Simulation summary

Compound  Symmetry  Theory  Result
La2PN  #123  optB88-vdW  unit cell volume (4 atoms) 94.56 Å³
Pu2CrTl3Se6  #12  r2SCAN+rVV10  unit cell volume (24 atoms) 662.2 Å³; volume per atom 27.59 Å³
TaNbSe5  Pm  DFT (PBE)  unit cell volume (7 atoms) 201.1 Å³; volume per atom 28.73 Å³
Sc4Se3Te3  #166  SevenNet-0+D3(BJ) (machine-learned potential)  unit cell volume (hexagonal axes) 764.4 Å³; number of formula units Z 3